AgAu(OH)2 [No. 29]; r²SCAN+rVV10; volume of the unit cell 278.2 Å³; number of atoms in the cell 24; volume per atom 11.59 Å³
Y2Sc3InAl2N8 [No. 6]; GGA-PBEsol; unit-cell volume 182.6 Å³; number of formula units Z 1
Mn2FeSbO6 [No. 7]; r2SCAN meta-GGA; cell volume V (20 atoms) 215.2 Å³; volume per atom 10.76 Å³
Ba3Mo2O8 [No. 15]; r2SCAN meta-GGA; unit cell volume 892.3 Å³; number of formula units Z 4
CoZn [Pmma]; r2SCAN meta-GGA; cell volume V (Z = 2) 48.04 Å³
Sn3TiS2Se6 [No. 164]; PBE+D3(BJ); cell volume V (12 atoms) 284.4 Å³
MoMnOsZn [No. 216]; GGA-PBEsol; conventional cell volume 213.9 Å³; number of formula units Z 4
In2Bi [No. 194]; r²SCAN+rVV10; unit cell volume (Z = 2) 169.7 Å³
TaW2Ga [No. 123]; GGA-PBEsol; volume of the unit cell (4 atoms) 63.32 Å³
Hf2MnRu [No. 123]; r2SCAN meta-GGA; cell volume V (4 atoms) 67.52 Å³
CdZn3S4 [P3m1]; Stillinger-Weber (force field); unit cell volume 167.7 Å³; number of formula units Z 1
SiHI [No. 11]; r²SCAN+D4; cell volume 164.0 Å³; number of formula units Z 2; volume per atom 27.34 Å³
FeCl3 [No. 44]; HSE06+D3; unit cell volume 212.4 Å³; number of atoms in the cell 8
perovskite FeTiO3 [Pnma]; GGA-PBEsol (remark: not the ground state); volume of the unit cell 196.2 Å³; number of atoms in the cell 20; volume per atom 9.811 Å³
monoclinic ZnAs2; r²SCAN0; unit cell volume (Z = 8) 554.9 Å³; volume per atom 23.12 Å³
Cs6O2ClBr [Cmmm]; r2SCAN meta-GGA; unit cell volume (20 atoms) 744.6 Å³
Ca2GdO3 [No. 71]; r²SCAN+rVV10; unit cell volume (Z = 2) 166.2 Å³; volume per atom 13.85 Å³
Ti2SiO6 [No. 82]; r²SCAN+rVV10; conventional cell volume (126 atoms) 1601 Å³
CoCuAl [No. 156]; GGA-PBEsol; unit-cell volume (3 atoms) 35.89 Å³
Sc2RuSn [No. 123]; r²SCAN+SOC; volume of the conventional unit cell 78.07 Å³; number of formula units Z 1
YGaHf2Se6 [No. 162]; r²SCAN+rVV10; conventional cell volume (10 atoms) 263.7 Å³
BaSiO3 [No. 15]; r2SCAN meta-GGA; unit cell volume (60 atoms) 1027 Å³
NaNbS6 [No. 9]; r2SCAN meta-GGA; volume of the conventional unit cell (32 atoms) 693.1 Å³
Cs4H2FBr [Pmmm]; GGA-PBEsol; unit-cell volume 277.1 Å³; number of formula units Z 1; volume per atom 34.63 Å³